- Y2O2BrCl (P4mm): HSE06+D3 cell volume (6 atoms) 104.5 Å³
- Al2B6Co (R-3m, No. 166): GGA-PBE (remark: not the ground state) volume of the conventional unit cell (hexagonal axes, Z = 3) 223.9 Å³
- P2S6Zr (Fdd2, No. 43): PET-MAD-S 1.6 (machine-learned potential) conventional cell volume 2015 Å³, number of formula units Z 8
- boron monoselenide (Fm-3m, No. 225): r2SCAN+rVV10 unit cell volume (8 atoms) 103.4 Å³
- As2Mn6Na5Sb4 (I4/mmm, No. 139): GGA-PBE unit cell volume (Z = 2) 765.7 Å³, volume per atom 22.52 Å³
- CuO4Zn3 (Cm, No. 8): MACE-MPA-0 (machine-learned potential) conventional cell volume (16 atoms) 197.0 Å³, volume per atom 12.31 Å³
- CN3Ti4 (Pm-3m, No. 221): RPBE volume of the unit cell 78.90 Å³, number of formula units Z 1, volume per atom 9.862 Å³
- YB2C2 (I4/mcm): HSE conventional cell volume 202.6 Å³, number of atoms in the cell 20, volume per atom 10.13 Å³
- IrLa2Ni (R3m, No. 160): r2SCAN+D3(BJ) unit cell volume (hexagonal axes, 12 atoms) 327.0 Å³
- Al2Se5Sr2 (Pbca, No. 61): r²SCAN volume of the unit cell 1931 Å³, number of formula units Z 8
- Al7Cu24Sc (Pm-3m, No. 221): r²SCAN volume of the conventional unit cell (Z = 1) 393.9 Å³
- Ni2In-type dimagnesium germanide: GGA-PBEsol cell volume 115.2 Å³, number of atoms in the cell 6, volume per atom 19.20 Å³
- AlInLi2 (R-3m, No. 166): r²SCAN unit cell volume (hexagonal axes) 427.2 Å³, number of formula units Z 6, volume per atom 17.80 Å³
- AgAl (Pmmn, No. 59): EAM (force field) (remark: doubtful: it relaxed to a cell whose proportions differ from the given one's by over 8%) unit-cell volume 66.77 Å³, number of atoms in the cell 4, volume per atom 16.69 Å³
- NiO2Se (P1, No. 1): r2SCAN+U unit cell volume (Z = 2) 117.7 Å³
- InBi (Pmmn): vdW-DF2 volume of the unit cell 144.7 Å³, number of atoms in the cell 4
- In4Ir3Rh (Im-3m, No. 229): r²SCAN conventional cell volume 267.0 Å³, number of formula units Z 2
- HgMgTe3Zn (Imm2, No. 44): GGA-PBEsol unit-cell volume 382.0 Å³, number of atoms in the cell 12
- Ru4TaTi2W (P4/mmm, No. 123): r²SCAN cell volume (8 atoms) 119.4 Å³
- Co5MnPt2 (I4/mmm, No. 139): HSE (remark: doubtful) unit cell volume (16 atoms) 212.5 Å³, volume per atom 13.28 Å³
- HfPdRuGa (F-43m): HSE volume of the unit cell 250.3 Å³, number of atoms in the cell 16
- scheelite-type calcium wolframate: RPBE unit-cell volume (24 atoms) 341.8 Å³
- Ti4Ni5Sb4 (P-43m): r²SCAN volume of the conventional unit cell 211.8 Å³, number of formula units Z 1, volume per atom 16.29 Å³
- Ge4MoNi2Si4W (C222, No. 21): GGA-PBEsol cell volume 333.0 Å³, number of formula units Z 2, volume per atom 13.88 Å³